First-principles data

Compound	Space group	Functional	Formation energy per atom [eV per atom]
As$_{5}$SY$_{6}$	#12	r²SCAN	-1.93